DFT results

Compound & Space group & Method & Remark & Result \\
\hline
GdIn$_3$O$_6$ & P$\bar{3}$m1, #164 & DFT (r2SCAN) & - & cell volume V (10 atoms) 140.6 Å³ \\
La$_2$Pt$_3$Zn & Fmmm, #69 & DFT (r2SCAN) & - & unit-cell volume (48 atoms) 1085 Å³ \\
ordered CdS$_{0.5}$Se$_{0.5}$ & P3m1, #156 & PET-MAD-S 1.6 (machine-learned potential) & - & unit cell volume (4 atoms) 108.1 Å³ \\
H4MnO2Br2 & C2/m & DFT (r2SCAN) & not the ground state & volume of the conventional unit cell 264.6 Å³; number of formula units Z 2 \\